## tetragonal Sr2MgZnBi4 (I-4m2)
r2SCAN+rVV10 results
imaginary part of the dielectric constant due to interband transitions at 0.5 eV: 8.7
imaginary part of the dielectric constant due to interband transitions at 0.75 eV: 8.8
imaginary part of the dielectric constant due to interband transitions at 1 eV: 4.1
imaginary part of the dielectric constant due to interband transitions at 1.25 eV: 3.1
imaginary part of the dielectric constant due to interband transitions at 1.5 eV: 3.7
imaginary part of the dielectric constant due to interband transitions at 2 eV: 5.8

## monoclinic TlGaSe2
r2SCAN results
bulk elastic modulus: 25 GPa